Calculated properties

Compound	Space group	System	Functional	Work function [eV]	measured
tetragonal HfNb$_{2}$C$_{3}$(110) slab	I4/mmm, #139	-	r²SCAN	3.44	-
tetragonal Sr$_{2}$Sb(100) slab	I4/mmm, #139	12.4-Å-thick slab	r²SCAN	2.59	-
MgSc$_{3}$In$_{2}$	-	(110) thin film, ca. 8 Å thick, outermost indium exchanged for gallium	r²SCAN	3.82	-
Ca3Pd2	R-3	(11-26) surface, ending in Ca3Pd over Ca3Pd4	r²SCAN	2.87	-
tetragonal Nb$_{2}$V$_{4}$InSn(103) slab	P4/mmm, #123	-	r²SCAN	3.83	-
tetragonal LuNi$_{2}$Si$_{2}$(101) slab	I4/mmm, #139	terminated by Ni over Si	r²SCAN	4.92	-
PdPtIn2	Cmcm	(010) surface	r²SCAN	4.36	-
hexagonal Zr$_{5}$Pb$_{3}$Sb(10$\bar{1}$0) slab	P6$_{3}$/mcm, #193	terminated by ZrPbSb over Zr	r²SCAN	4.29	-
trigonal ordered MoTe$_{0.5}$SeS$_{0.5}$(0001) slab	P3m1, #156	terminated by Se over Mo, Se and S	r2SCAN+rVV10	5.06	-
tetragonal Ti$_{2}$Rh(001) slab	I4/mmm, #139	terminated by Rh over Ti	r²SCAN	4.02	-
CuInSe2	P-4m2	(101) surface, ending in CuIn over Se	r2SCAN+rVV10	4.34	CuInSe2 (chalcopyrite, I-42d): work function = 5.2 eV
rhombohedral Hf$_{6}$O(0001) slab	R$\bar{3}$, #148	-	r²SCAN	4.19	-
AuCu2Sn4	R-3m	(10-11) surface, 11.2 Å film	optB88-vdW	4.19	-
tetragonal Th$_{2}$AlH$_{4}$(101) slab	I4/mcm, #140	terminated by Th over H	r²SCAN	3.00	-
Cu5Zn2Ga2	C2/m	(010) surface, ending in Cu5Zn2Ga2 over Cu5Zn2Ga2	r²SCAN	4.70	-
Ca2Rh5B4	Fmmm	(010) surface, ending in Ca2Rh over 2 B	r²SCAN	3.70	-
YAlC	Cmcm	(021) surface	r2SCAN+D4	2.87	-
cubic MgCo$_{2}$S$_{4}$(111) slab	Fd$\bar{3}$m, #227	terminated by a half layer of Co over Mg	r²SCAN	3.91	-
hexagonal YRu$_{3}$Si$_{2}$(10$\bar{1}$0) slab	P6/mmm, #191	terminated by a half layer of Si over 2 Ru	r²SCAN	5.01	-
rhombohedral MgCu$_{2}$Zn$_{4}$(0001) slab	R$\bar{3}$m, #166	12.4-Å-thick slab	PBEsol+D3(BJ)	4.01	-
Zr$_{3}$Au$_{2}$Zn$_{4}$	-	(001) thin film, thickness ≈ 14 Å, indexed as {10-11} in the underlying hexagonal cell, Cu substituted for the outermost Zn	GGA-PBEsol	4.12	-
hexagonal HfMnGe(20$\bar{2}$1) slab	P$\bar{6}$2m, #189	-	r²SCAN	4.06	-
tetragonal Rh$_{2}$MnSb(101) slab	-	terminated by a half layer of Mn over Rh	r²SCAN	3.80	-
CaAuAs	P63/mmc	(0001) surface, ending in half a plane of Ca over AuAs	r²SCAN	1.59	-
cubic MnPtSb(100) slab	F$\bar{4}$3m, #216	terminated by a half layer of Pt over MnSb	r²SCAN	4.60	-
Y6Al2O	Fm-3m	(110) surface, ending in Y2Al2O over 4 Y	r²SCAN	2.95	-
Sc4PdAgZn2	R-3m	(0001) surface, ending in Ag over Sc	r²SCAN	3.61	-
Ti2Ga3	P4/m	(100) surface, ending in Ga over Ga and Ti	r²SCAN	4.60	-
tetragonal Nb$_{2}$RuPtSn$_{2}$(101) slab	I$\bar{4}$2d, #122	terminated by NbSn over Pt, NbSn and Ru	r²SCAN	4.29	-
cubic La$_{6}$Mg$_{23}$Sb(110) slab	Fm$\bar{3}$m, #225	terminated by a half layer of Mg over 2 La	r²SCAN	3.34	-
tetragonal SrNbIr(100) slab	P4/nmm, #129	4.5-Å-thick slab	GGA-PBEsol	2.55	-
LiMg2Tl	Fm-3m	(110) surface, ending in LiMg2Tl over LiMg2Tl	r²SCAN	3.79	-